Simulation summary

At the r²SCAN+rVV10 level, the B-terminated ZrB₂(0001) (aluminium diboride type)–Pb(111) interface shows a work of separation of 2.28 J m⁻², an adhesion work (no more than twice the surface energy of the metal) of 0.93 J m⁻², a contact angle (CA) of 0 degrees and a vertical distance across the interface of 2.35 Å.
At the r²SCAN+U level, MnZnO₃ (Pnma) shows an AFM ordering temperature (TN) of 68 K, a magnetic transition temperature from mean-field theory (MFT) of 88 K, a paramagnetic Curie temperature θp of 36 K, a magnon bandwidth of 24 meV, a maximum magnon velocity of 4.5 km/s and a slowest magnon speed of 2.6 km/s. When MnZnO3 (high-pressure phase) is measured, the Néel temperature is 18 K. When MnZnO3 (ilmenite, R-3) is measured, the Curie-Weiss temperature is 6 K (dc susceptibility).
According to HSE06, AlCuRh₂ (Fm3̄m) has a N(E) within ~0.2 eV of EF of 0.470 states/eV per atom and a ⟨vF⟩ of 7.175 10⁵ m/s.
At the r²SCAN level, ZnN₂O₆ (R3̄) shows a square root of the per-axis mean-square displacement (MSD) of Zn at 0 K of 0.048 Å, a square root of the per-axis mean-square displacement (MSD) of N at 0 K of 0.054 Å and a square root of the per-axis mean-square displacement (MSD) of O at 0 K of 0.067 Å.
At the r²SCAN level, MnCe₂Li₃S₆ (C2/m) shows a Ce 5d PDOS at EF (states/eV/Ce atom) of 0.008, a Ce 4f PDOS at EF (states/eV/Ce atom) of 4.94, a Mn 3d PDOS at EF (states/eV/Mn atom) of 0.010 and a S 3p PDOS at EF (states/eV/S atom) of 0.008.
According to r²SCAN + spin-orbit coupling, conduction electrons in Al₂CTe (I4̄2d) (remark: The undoped crystal's own electrons and holes change the coefficient by 10 μV/K or more up to 10¹⁸ per cm³ at 900 K, and the second set's often at heavier doping and lower temperature too. Those values hang on the gap, and on giving electrons and holes the same relaxation time. r2SCAN usually makes a gap too narrow. HSE06 gives these bands a gap of 1.26 eV) has a thermoelectric power at 300 K and a carrier density of 1e+18 cm⁻³ of -347 uV/K, a thermoelectric power at 300 K and a carrier density of 1e+19 cm⁻³ of -163 uV/K and a thermoelectric power at 300 K and a carrier density of 1e+20 cm⁻³ of -47 uV/K.
At the PBEsol level, a (110)-cut slab of Ni₄PtFeMn₄ (about 9 Å thick (on the ordered crystal's own axes), with Pd for the outermost Mn) (remark: doubtful) shows a spin polarization ratio near the Fermi energy of -27.04 %.
According to r²SCAN, Ru₃Nb₂Ge₂ (R3m) has an elastic stiffness C11 of 366 GPa, an elastic stiffness C12 of 160 GPa, an elastic stiffness C13 of 154 GPa, an elastic stiffness C33 of 345 GPa, an elastic stiffness C44 of 84.7 GPa and an elastic stiffness C14 of -5.4 GPa.
At the HSE06 + spin-orbit coupling level, hole carriers in SnAgLa₃S₇ (P6₃) shows a thermoelectric power at 300 K and a carrier density of 1e+18 cm⁻³ of 547 uV/K, a thermoelectric power at 300 K and a carrier density of 1e+19 cm⁻³ of 352 uV/K, a thermoelectric power at 300 K and a carrier density of 1e+20 cm⁻³ of 181 uV/K and a thermoelectric power at 300 K and a carrier density of 1e+21 cm⁻³ of 59 uV/K.
According to G0W0 with spin-orbit coupling, ThGeS₄ (I4₁/a) has a calculated Eg of 1.8 eV.
At the r²SCAN level, Ge and Zn on each other's sites in Ce2Zn6Ge3 (P-62m) (charge: 0) shows an energy cost of swapping two nearby atoms of 0.87 eV.
According to r²SCAN, BiTc₂Ti (Fm3̄m) has a cell volume per atom of 16 A^3/atom.
According to r²SCAN, amorphous Mo59Ta41 (remark: a learned potential made the glass) has a phonon heat capacity Cv(100 K) in the harmonic approximation of 0.131 kJ/(kg K), a phonon heat capacity Cv(150 K) in the harmonic approximation of 0.159 kJ/(kg K), a phonon heat capacity Cv(200 K) in the harmonic approximation of 0.172 kJ/(kg K), a phonon heat capacity Cv(250 K) in the harmonic approximation of 0.178 kJ/(kg K), a phonon heat capacity Cv(300 K) in the harmonic approximation of 0.182 kJ/(kg K) and a phonon heat capacity Cv(400 K) in the harmonic approximation of 0.186 kJ/(kg K).
At the r²SCAN level, PtIrTaTi (I4̄m2) shows a ΔEf of -0.8 eV atom⁻¹.
At the r²SCAN level, Sn₄Rh₂Y₃ (C2/m) shows a cell volume per atom of 24 A^3/atom.
According to r²SCAN with HSE06 band edges, a Mg-site vacancy (V(Mg)) in MgSeO₃ (Pnma) (in the growth that favours it most) has a formation energy at the VBM for charge state +2 of 2.83 eV, a formation energy at the VBM for charge state -1 of 3.98 eV and a formation energy at the VBM for charge state -2 of 5.75 eV.
According to r²SCAN, LiBa2B5O10 (P21/m) has a square root of the per-axis mean-square displacement (MSD) of Li at 0 K of 0.076 Å, a square root of the per-axis mean-square displacement (MSD) of Ba at 0 K of 0.038 Å, a square root of the per-axis mean-square displacement (MSD) of B at 0 K of 0.053 Å and a square root of the per-axis mean-square displacement (MSD) of O at 0 K of 0.058 Å.
According to HSE06, GeTcS₃ (P2₁/c) has a calculated Eg of 0.6 eV.
At the r²SCAN+U level, V₂ZrO₅ (C2/c) shows a ΔEf of -2.9 eV atom⁻¹.
According to revTPSS, B1 NbC has a length of lattice vector a of 4.468 Å. As measured, NbC (Fm-3m) has a = 4.47 Å (face centered cubic).
At the r²SCAN level, NiAlS2 (I212121) shows a cell volume per atom of 18 A^3/atom.
According to r²SCAN, FeTiGe (Pnma) has an electric field gradient Vzz at Ti of -0.82 ×10²¹ V/m², an EFG asymmetry parameter η at the Ti site of 0.62, a magnitude of CQ(Ti) of 4.89 MHz, a highest NQR transition frequency for Ti of 1.01 MHz, an electric field gradient Vzz at Fe of -2.14 ×10²¹ V/m² and an EFG asymmetry parameter η at the Fe site of 0.39.
At the r²SCAN level, Mg₃P₂ (P3̄m1) shows a shortest Mg–P bond length of 2.52 Å.
According to r²SCAN, double perovskite MgLa₂GeO₆ has a total magnetic moment per atom of 0.0 μB/atom.